First-principles data

1. trigonal Rb3Sc(PO4)2 (P-3m1, No. 164): HSE calculated electronic band gap 6.21 eV
2. HfV/a-ZrO2 stack: r²SCAN (remark: a learned potential made the glass; this method failed a lab check: effective work function on HfO₂) metal gate effective work function 3.727 eV